Calculated properties

Ti2Mo2C3 in R-3m | r²SCAN | volume of the unit cell (hexagonal axes, Z = 3): 232.7 Å³
ZnZrI6 in R3 | PET-OMat-S+D3(BJ) (machine-learned potential) | volume of the unit cell (hexagonal axes, Z = 3): 874.5 Å³
Y2Co2RhSn in C2/m | PET-OMat-S (machine-learned potential) | volume of the unit cell: 215.4 Å³ | number of formula units Z: 2
Mg2CoWO6 in P21/c | r2SCAN+U | volume of the unit cell: 206.4 Å³ | number of atoms in the cell: 20
TiRuRhAl in F-43m | MS0 | volume of the unit cell: 220.6 Å³ | number of atoms in the cell: 16
CuSc2AsS2 in I-4m2 | r2SCAN+D3(BJ)+SOC | volume of the unit cell: 273.2 Å³ | number of formula units Z: 2
Fe3PtNi4 in R-3m | MACE-MPA-0 (machine-learned potential) | volume of the unit cell (hexagonal axes): 289.9 Å³ | number of atoms in the cell: 24 | volume per atom: 12.08 Å³
La8Ni2Ir in C2/m | r²SCAN | volume of the unit cell: 703.8 Å³ | number of atoms in the cell: 22